Computed values

BiSbSi<sub>3</sub>S<sub>9</sub> (P6<sub>3</sub>, #173) / PET-MAD-S 1.6 (machine-learned potential) (remark: doubtful: the cell and its end members may not have kept one structure) / ΔE<sub>mix</sub> vs. P63/m Bi<sub>2</sub>Si<sub>3</sub>S<sub>9</sub> and P63/m Sb<sub>2</sub>Si<sub>3</sub>S<sub>9</sub> 1.144 meV/atom